Task: estimate the r²SCAN result for the 119Sn Mössbauer spectrum of Co2Ga2Sn (P-3m1, no. 164).
Answer: Sn isomer shift relative to CaSnO3 or SnO2 1.56 mm/s, quadrupole splitting (QS) at the Sn site -2.21 mm/s, electric field gradient Vzz at Sn 26.6 ×10²¹ V/m² and electric field gradient asymmetry η at the tin nucleus 0.03

Q: What does r²SCAN+U give for Ba2CeUO6 (I4/m, no. 87)?
A: The distance to the convex hull is 7 meV per atom and the ρ is 7.14 g/cm³.